Computed values

Compound  Symmetry  Theory  Result
BaCa2WN4  Pmn21  r2SCAN + spin-orbit coupling  hole-band spin splitting 0.00 meV; linear-in-k valence-band spin-splitting parameter 0.12 eV Å; conduction-band spin splitting 0.00 meV; conduction band spin splitting parameter αc 0.06 eV Å
Zn3BeS4  I-42m  HSE  calculated Eg 3.9 eV
C10H10N4O2  P-1  r2SCAN+rVV10  number of 2p electrons per nitrogen atom in filled states 3.3; occupied N 2p band center relative to the valence band maximum -4.38 eV
YMg4Pd15  P4/mmm  r²SCAN  unscreened plasma energy of the conduction electrons 4.51 eV; smallest eigenvalue of the unscreened plasma frequency tensor 4.02 eV; plasmonic quality factor −ε1/ε2 at 633 nm 0.12; absorptance averaged over the solar spectrum in the opaque limit 37 %; visible light transmittance of a 10 nm film 26 %; width of the photon-energy range with hyperbolic dispersion 0.00 eV